BaSb2F12 in P-1, neutral vacant Sb site, Sb-rich | r2SCAN+rVV10 | unrelaxed defect formation energy: 19.28 eV | total moment difference (final − initial): 1 μ_B
Zr3SiC in Cmcm, neutral vacant Si site, Si-rich | r²SCAN | unrelaxed defect formation energy: 3.54 eV | total moment difference (final − initial): 0.0 μ_B